DFT results

* vanadium cobalt boride (VCo2B8) [P-3m1]: a learned potential, on a structure that the potential relaxed and DFT didn't volume of the MLFF-optimized structure without DFT optimization 7.81 Å³/atom, MLFF formation energy E_form of the MLFF-optimised structure without DFT re-optimisation -0.031 eV/atom, machine-learned force field energy above the hull of competing phases (MLFF-optimised geometry, not optimised by DFT) 301 meV/atom